Simulation summary

[PBE] intermetallic VMn2Al [P4_2/mmc, No. 131] (remark: doubtful; another spin order may be lower): net magnetic moment per formula unit = 1.87 μB
[r2SCAN] Ti3Cu2O (titanium copper oxide) [P4_132, No. 213] (remark: the magnetic order is undecided): net magnetic moment = 0.00 μB per formula unit
[r2SCAN+rVV10] PbBi6O12 [R-3] (remark: the magnetic order is undecided): magnetic moment per formula unit = 1.89 μB
[HSE06+D3] Cs2(NO2)Cl [Amm2, No. 38]: net magnetic moment = 0.00 μB/formula unit